[r2SCAN with spin–orbit coupling] CaZn(SO4)2 [C2/m]: valence-band spin splitting = 0.00 meV, spin-splitting coefficient α_VB = 0.00 eV Å, spin splitting Δ_CB = 0.00 meV, linear spin-splitting coefficient of the conduction band = 0.00 eV Å
[r2SCAN with spin–orbit coupling] α-quartz-type GaAsO₄ [P3₁21]: valence-band spin splitting = 1 meV, spin splitting Δ_CB = 0.00 meV
[r2SCAN with spin–orbit coupling] triclinic C₉H₈N₂O₇S [P-1]: valence-band spin splitting = 0.00 meV, spin-splitting coefficient α_VB = 0.00 eV Å, spin splitting Δ_CB = 0.00 meV, linear spin-splitting coefficient of the conduction band = 0.00 eV Å
[r2SCAN with spin–orbit coupling] SrCuNb2O6F [I-4m2]: valence-band spin splitting = 68 meV, spin splitting Δ_CB = 0.00 meV
[r2SCAN with spin–orbit coupling] monoclinic C₁₀H₁₈O₅ [C2]: valence-band spin splitting = 1 meV, spin splitting Δ_CB = 0.00 meV
[r2SCAN with spin–orbit coupling] triclinic C₁₀H₁₄N₂O₄ [P-1]: valence-band spin splitting = 0.00 meV, spin-splitting coefficient α_VB = 0.00 eV Å, spin splitting Δ_CB = 0.00 meV, linear spin-splitting coefficient of the conduction band = 0.00 eV Å
[r2SCAN with spin–orbit coupling] orthorhombic Li₃AuS₂ [Ibam]: valence-band spin splitting = 0.00 meV, spin-splitting coefficient α_VB = 0.00 eV Å, spin splitting Δ_CB = 0.00 meV, linear spin-splitting coefficient of the conduction band = 0.00 eV Å
[r2SCAN with spin–orbit coupling] monoclinic TlCdVO₄ [P2₁/m]: valence-band spin splitting = 0.00 meV, spin-splitting coefficient α_VB = 0.00 eV Å, spin splitting Δ_CB = 0.00 meV, linear spin-splitting coefficient of the conduction band = 0.00 eV Å
[r2SCAN with spin–orbit coupling] CsK3ZnSb2 [P63/mmc]: valence-band spin splitting = 0.00 meV, spin-splitting coefficient α_VB = 0.00 eV Å, spin splitting Δ_CB = 0.00 meV, linear spin-splitting coefficient of the conduction band = 0.00 eV Å
[r2SCAN with spin–orbit coupling] YCuOS [Pmmn]: valence-band spin splitting = 0.00 meV, spin-splitting coefficient α_VB = 0.00 eV Å, spin splitting Δ_CB = 0.00 meV, linear spin-splitting coefficient of the conduction band = 0.00 eV Å
[r2SCAN with spin–orbit coupling] monoclinic NbOCl₂ [C2]: valence-band spin splitting = 2 meV, spin splitting Δ_CB = 0.00 meV
[r2SCAN with spin–orbit coupling] tetragonal NaHg₂InS₄ [I-42m]: valence-band spin splitting = 0.00 meV, spin-splitting coefficient α_VB = 0.10 eV Å, spin splitting Δ_CB = 0.00 meV, linear spin-splitting coefficient of the conduction band = 0.23 eV Å